C4H7ON [P-1]; r2SCAN+rVV10; B_0 14 GPa
(100)-oriented Co3Pd surface [I4/mmm], 3.6 Å film; PBEsol+DMFT; maximum PM-phase persistent d-shell moment 1.813 Bohr magnetons; largest instantaneous d-shell magnetic moment 1.937 Bohr magnetons